Simulation summary

With DFT (PBEsol), we obtain for Sc3GaN4 in P4/mmm, #123 a unit cell volume of 86.31 Å³, a number of atoms in the cell of 8 and a volume per atom of 10.79 Å³.
Calculations on TaPt3 in P-6m2 with r2SCAN meta-GGA yield a volume of the unit cell of 63.51 Å³ and a number of formula units Z of 1.
With MS2, we obtain for simple cubic Ge a unit cell volume (1 atom) of 18.84 Å³.
Calculations on PdNi2Al3 in P4/mmm, #123 with OFR2 yield a cell volume (6 atoms) of 74.91 Å³.
Calculations on ZrS2 in P2_1/c, #14 with DFT (PBEsol) yield a volume of the unit cell of 238.1 Å³, a number of atoms in the cell of 12 and a volume per atom of 19.84 Å³.
With r2SCAN meta-GGA, we obtain for Hf3SnC2 in P-3m1, #164 a cell volume V of 219.2 Å³ and a number of formula units Z of 2.
Calculations on Sr16LuSc15O40 in Cm with r2SCAN meta-GGA yield a unit-cell volume of 2094 Å³ and a number of formula units Z of 2.
Calculations on HgSe2 in C2/m, #12 with optB86b-vdW yield a unit-cell volume of 168.8 Å³ and a number of formula units Z of 2.
With DFT (PBEsol), we obtain for full-Heusler MnCo2Ga a unit cell volume of 178.7 Å³, a number of formula units Z of 4 and a volume per atom of 11.17 Å³.
With r2SCAN meta-GGA, we obtain for Ba2TiBiSe6 in R-3, #148 a cell volume V (hexagonal axes, Z = 3) of 876.0 Å³.
With PET-OMat-S (machine-learned potential), we obtain for In8Al4P6Sb3As3 in Cm a conventional cell volume of 1319 Å³, a number of atoms in the cell of 48 and a volume per atom of 27.47 Å³.
Calculations on LaZnAs in Cmcm, #63 with HSE06 hybrid DFT yield a cell volume of 269.7 Å³ and a number of formula units Z of 4.
Calculations on Ba5W4O15 in P6_3/mmc, #194 with r2SCAN meta-GGA yield a cell volume V of 677.3 Å³ and a number of formula units Z of 2.
Calculations on SnGe5S6 in P2/m, #10 with PET-OMat-S (machine-learned potential) yield a unit cell volume of 251.4 Å³, a number of atoms in the cell of 12 and a volume per atom of 20.95 Å³.
With DFT (PBEsol), we obtain for Ti2ZrZn in P4mm a unit cell volume (4 atoms) of 69.23 Å³.
With BEEF-vdW, we obtain for CdTlSbS in R3m, #160 a unit cell volume (hexagonal axes) of 403.5 Å³ and a number of atoms in the cell of 12.